First-principles data

Li-doped ZnTe (10^20.2 cm⁻³) grown at 1000 °C with an anion share of 0.25
functional: VASP (PBEsol)
log₁₀ of the valence-band hole concentration in cm⁻³: 19.62
log10 of the compensating charge density in cm⁻³: 19.47
log10 concentration at the solubility limit (at./cm³): 21.09
μ − μ<sub>sat</sub>: -0.148 eV

monoclinic LiClF<sub>2</sub> (C2/m)
functional: DD-r2SCANH
calculated VBM–CBM gap: 5.9 eV

trigonal Na<sub>3</sub>SbF<sub>2</sub> (P-3m1), wavelength: 633, thickness: 10
functional: r2SCAN meta-GGA
smallest principal plasma frequency ħω_p: 0.00 eV
transparency bandwidth above the lowest plasmon energy: 0.00 eV
reflectance R at λ = 633 nm: 19 %
Q<sub>LSP</sub> (−ε′/ε″) at 633 nm: 0.00
lightness L*: 72
CIELAB a*: -16

monoclinic HgTiO<sub>3</sub> (C2/m)
functional: r2SCAN+D4, harmonic
lowest optical phonon frequency ω<sub>opt</sub>(Γ) in r2SCAN (< 0 if imaginary): 61 1/cm
frequency of the top phonon branch at Γ at the r2SCAN level, ignoring LO-TO splitting: 757 1/cm
lowest r2SCAN vibrational frequency among modes that double the unit cell (negative for an imaginary mode): 30 1/cm
largest imaginary phonon frequency (r2SCAN, given as negative, 0 if none): 0 1/cm
maximum phonon frequency (r2SCAN): 812 1/cm
first moment of the normalized r2SCAN phonon density of states: 336 1/cm